1. Na4GeO4 (P-421c): r2SCAN meta-GGA unit cell volume 230.0 Å³, number of atoms in the cell 18, volume per atom 12.78 Å³
2. AgSbS2 (I41/amd, No. 141): PET-OMat-S (machine-learned potential) unit-cell volume (16 atoms) 344.2 Å³
3. rock-salt TiN: WC unit cell volume (Z = 4) 74.93 Å³
4. Ti2C (P42/mnm, No. 136): GGA-PBEsol unit-cell volume 77.21 Å³, number of atoms in the cell 6